Calculated properties

formula & symmetry & functional & result \\
\hline
angelellite (Fe4O3(AsO4)2) & P-1 & r²SCAN+U & volume of the unit cell (17 atoms) 191.1 Å³; volume per atom 11.24 Å³ \\
trigonal GaAlB$_2$N$_4$ & P3m1 & PET-OMat-S (machine-learned potential) & unit cell volume 136.7 Å³; number of atoms in the cell 16 \\
MoFe2Pt3 & P4/mmm & PET-OMat-S (machine-learned potential) & volume of the unit cell (Z = 1) 86.82 Å³; volume per atom 14.47 Å³ \\
orthorhombic AuBiF$_4$ & Cmmm & PBEsol & cell volume (Z = 2) 232.4 Å³ \\
monoclinic NiCo & P2/m & PET-OMat-S (machine-learned potential) & unit cell volume (12 atoms) 129.5 Å³ \\
LiNb(BO3)2 & R-3 & r²SCAN & unit cell volume (hexagonal axes) 295.2 Å³; number of formula units Z 3; volume per atom 9.840 Å³ \\
trigonal Al$_3$Ru$_2$ & P-3m1 & PBEsol & cell volume 76.22 Å³; number of atoms in the cell 5; volume per atom 15.24 Å³ \\
tetragonal Nb$_5$Te$_2$ & I4/mmm & r²SCAN+D3(BJ) & unit-cell volume (Z = 2) 291.7 Å³ \\